First-principles data

At the r2SCAN level, Pd₈Se (space group I4/mmm) shows a Drude plasma frequency of 3.84 eV, a vF,rms of 2.53 ×10⁵ m/s, a ρ0λ product of 9.55 ×10⁻¹⁶ Ω m², a lowest Drude plasma frequency of 3.66 eV, a Drude plasma energy (maximum over directions) of 4.18 eV and a best-axis ρλ of 7.94 ×10⁻¹⁶ Ω m². According to r2SCAN, BaZn₄Ge₃ (space group P4/mmm) has a shear modulus G of 38.3 GPa, a Young's modulus of 96.0 GPa, a transverse contraction ratio of 0.25, a crystal density of 6.39 g/cc, a bulk modulus (K) of 64.8 GPa and an AU of 0.22. According to r2SCAN, Pt₃AuB (space group R-3m) has a Drude plasma frequency of 5.98 eV, a vF,rms of 8.01 ×10⁵ m/s, a ρ0λ product of 11.7 ×10⁻¹⁶ Ω m², a lowest Drude plasma frequency of 4.86 eV, a Drude plasma energy (maximum over directions) of 6.47 eV and a best-axis ρλ of 10.1 ×10⁻¹⁶ Ω m². At the r2SCAN level, HfTiIr2As2 (space group Pm) shows an average Bader volume per Hf atom of 13.5 Å³, an average Bader volume per Ti atom of 10.3 Å³, an average Bader volume per Ir atom of 22.5 Å³ and an average Bader volume per As atom of 19.7 Å³. According to r2SCAN, MgCrRh₄In₂ (space group P4/mmm) has a Drude plasma frequency of 2.11 eV, a vF,rms of 1.88 ×10⁵ m/s, a ρ0λ product of 25.8 ×10⁻¹⁶ Ω m², a lowest Drude plasma frequency of 2.09 eV, a Drude plasma energy (maximum over directions) of 2.13 eV and a best-axis ρλ of 25.8 ×10⁻¹⁶ Ω m². At the HSE06 level, SrCu2Sn2 (space group C2/m) (+1% uniaxial strain along [001]) shows a DOS near EF (about ±0.2 eV) of 0.306 states/eV per atom, a strain energy Es of 0.936 meV per atom and a stress along the uniaxial loading direction (positive for tension) of 1.347 GPa. At the r2SCAN level, VIrGe (space group F-43m) shows a static dielectric constant ε0 of 38.9. According to r2SCAN, PdPtAu₄ (space group Amm2) has a zz component of the Pd electric-field-gradient tensor in its principal axis system of 0.51 ×10²¹ V/m², an abs(CQ) for Pd of 8.16 MHz and a highest nuclear quadrupole resonance frequency of palladium of 2.45 MHz.